Computed values

monoclinic Rb3LaPu2S6 in C2/m, no. 12 by r²SCAN+rVV10 => calculated direct gap Eg^dir 0.74 eV, calculated fundamental gap including spin–orbit effects 0.67 eV
orthorhombic TaIrGe in Pnma, no. 62 by PET-OMat-S (machine-learned potential) => Debye temperature from elastic constants 290.4 K
CuAlS2 (103) (I-42d)/CuInS2 (103) (I-42d) heterojunction by r²SCAN+rVV10 with dielectric-dependent hybrid r²SCAN band edges (remark: not checked against measurements) => valence band step from CuInS2 to CuAlS2 -0.50 eV, conduction band step from CuInS2 to CuAlS2 1.78 eV
rhombohedral In3Ga2As4Sb in R3m, no. 160, (0001)-plane biaxial strain: +2% by MACE-MPA-0 (machine-learned potential) => strain energy per atom 6.509 meV per atom, average in-plane stress (σxx + σyy)/2 (tensile > 0) 1.793 GPa